Computed values

r2SCAN predicts that TiFe4Cu (F-43m) has a formation energy of 0.0 eV/atom.

r2SCAN predicts that ThPt2B2C (I4/mmm) has a states at the Fermi level of 0.43 per eV per atom.